First-principles data

crystal; space group; method; result
Ho2Ir3Ga9(310) surface; Cmcm; DFT-r2SCAN; surface energy γ 1.4 J/m^2
CuGaI3Br; P1; r²SCAN+rVV10; "average self-force constant of Cu 50 N/m; average self-force constant of Ga 151 N/m; average self-force constant of I 78 N/m; average self-force constant of Br 74 N/m"
film of ZrNi3 on silicon(110); -; DFT-r2SCAN; energy per unit interface area -0.44 J/m^2
PdPt3Zn4; I4/mmm; DFT-r2SCAN; "real part of the dielectric constant at a wavelength of 633 nm -5.8; absorptive part ε2 of the complex permittivity for 633 nm light 14"